Calculated properties

golden-rule ionisation rates on PBE orbitals with energies matched to HSE06 gives 0.9 µm of Ga2AsP, doped to 1e15 cm⁻³ a threshold for impact ionisation by electrons of 3.38 eV.